First-principles data

Compound & Symmetry & System & measured & Theory & Result \\
\hline
Tl2SiAs2 & Ibam, No. 72 & - & - & r²SCAN+rVV10 & ρ 7.25 g/cm^3; atomization energy per atom 3.14 eV/atom; electronic DOS g(EF) 0.164 per eV per atom \\
HfFe2Si2 (hafnium iron silicide) & I4/mmm, No. 139 & - & - & r2SCAN meta-GGA & ρ 8.21 g/cm^3; energy above the lowest-energy combination of other phases 40 meV/atom; atomization energy per atom 5.50 eV/atom; electronic DOS g(EF) 0.26 per eV per atom \\
Tb3Ni4Cd2 intermetallic & R3m, No. 160 & - & - & r2SCAN meta-GGA & ρ 9.20 g/cm^3; energy above the lowest-energy combination of other phases 151 meV/atom; electronic DOS g(EF) 0.54 per eV per atom \\
Zr3Ni2S2 (zirconium nickel sulfide) & R-3m, No. 166 & - & - & r2SCAN meta-GGA & ρ 6.40 g/cm^3; energy above the lowest-energy combination of other phases 235 meV/atom; atomization energy per atom 5.63 eV/atom; electronic DOS g(EF) 0.93 per eV per atom \\
CaTh3Ni4 intermetallic & Pmmn, No. 59 & no spin & - & r²SCAN+rVV10 & ρ 9.45 g/cm^3; atomization energy per atom 5.45 eV/atom; electronic DOS g(EF) 0.671 per eV per atom \\
Ca2Cu3O6 (calcium copper oxide) & C2/m, No. 12 & - & - & DFT (PBEsol) & ρ 4.39 g/cm^3; electronic DOS g(EF) 0.37 per eV per atom \\
Ag2NiBr6 (silver nickel bromide) & R-3, No. 148 & no spin & - & r²SCAN+rVV10 & ρ 5.66 g/cm^3; atomization energy per atom 2.60 eV/atom \\
Li3U4O12 & R3 & - & - & r2SCAN meta-GGA & ρ 7.60 g/cm^3; energy above the lowest-energy combination of other phases 23 meV/atom; atomization energy per atom 6.38 eV/atom \\
Li2ZrN2 (lithium zirconium nitride) & P-3m1, No. 164 & - & - & r2SCAN meta-GGA & ρ 4.38 g/cm^3; energy above the lowest-energy combination of other phases -114 meV/atom; atomization energy per atom 5.00 eV/atom \\
SrLaMgRuO6 & Pc, No. 7 & - & - & r2SCAN meta-GGA & ρ 6.07 g/cm^3; energy above the lowest-energy combination of other phases -21 meV/atom; atomization energy per atom 5.77 eV/atom \\
EuCO3 & R-3c, No. 167 & - & - & r2SCAN meta-GGA & ρ 4.93 g/cm^3; energy above the lowest-energy combination of other phases 56 meV/atom; atomization energy per atom 6.00 eV/atom \\
YPd5Au2 intermetallic & P4/mmm, No. 123 & - & - & r2SCAN meta-GGA & ρ 12.59 g/cm^3; atomization energy per atom 4.41 eV/atom; electronic DOS g(EF) 0.47 per eV per atom \\
V2O5 (vanadium oxide) & R3, No. 146 & - & V2O5 (Pmmn): density = 3.34 g/cm³ & r²SCAN+U & ρ 1.74 g/cm^3; energy above the lowest-energy combination of other phases 55 meV/atom \\
KPtTl2 intermetallic & R-3m, No. 166 & - & - & r²SCAN+rVV10 & ρ 8.99 g/cm^3; energy above the lowest-energy combination of other phases 71 meV/atom; atomization energy per atom 3.07 eV/atom; electronic DOS g(EF) 0.32 per eV per atom \\
EuSbS2F & P4/nmm, No. 129 & - & - & r²SCAN+rVV10 & ρ 5.71 g/cm^3; energy above the lowest-energy combination of other phases -26 meV/atom; atomization energy per atom 4.42 eV/atom; electronic DOS g(EF) 1.01 per eV per atom \\
CuAlTe2 (copper aluminum telluride) & Pmc21, No. 26 & - & CuAlTe2 (chalcopyrite, I-42d): density = 5.5 g/cm³ & r2SCAN meta-GGA & ρ 5.24 g/cm^3; energy above the lowest-energy combination of other phases 11 meV/atom; atomization energy per atom 3.42 eV/atom \\